Computed values

Calculations on ferropseudobrookite (ferrous dititanate) with r²SCAN+U yield a unit cell volume (Z = 4) of 372.2 Å³. Calculations on Pt₃RhAl₄ (Im-3m) with r²SCAN yield a cell volume V (Z = 2) of 225.9 Å³. With PBEsol, we obtain for Zn₃InAlS₆ (R3) a unit-cell volume (hexagonal axes, Z = 3) of 692.7 Å³. With r²SCAN, we obtain for NaAgF₄ (I4/mcm) a cell volume (24 atoms) of 316.1 Å³. With r²SCAN, we obtain for TlRa₂TaO₆ (Fm-3m) a volume of the conventional unit cell of 617.6 Å³, a number of formula units Z of 4 and a volume per atom of 15.44 Å³. Calculations on Sc2SnGe (P21/m) with r²SCAN yield a conventional cell volume of 171.3 Å³, a number of atoms in the cell of 8 and a volume per atom of 21.41 Å³. With r²SCAN+rVV10, we obtain for AsSeI (P21/c) a cell volume V (Z = 4) of 360.4 Å³ and a volume per atom of 30.03 Å³. With r²SCAN, we obtain for Hf₄C₃O (R-3m) a conventional cell volume (hexagonal axes) of 297.5 Å³ and a number of formula units Z of 3. Calculations on BaSrFeBiO₆ (F-43m) with MACE-MPA-0 (machine-learned potential) (remark: not the ground state) yield a unit cell volume of 572.9 Å³ and a number of atoms in the cell of 40. Calculations on ordered Ba₁.₅Sr₀.₅Ti₂O₅ (I4/mmm) with HISS yield a unit-cell volume (36 atoms) of 500.9 Å³. With MACE-MPA-0+D3(BJ) (machine-learned potential), we obtain for ordered WS₀.₂₅Se₁.₇₅ (P3m1) a conventional cell volume (12 atoms) of 243.6 Å³. Calculations on Ga4NP2Sb (P3m1) with HISS yield a conventional cell volume (Z = 1) of 156.0 Å³.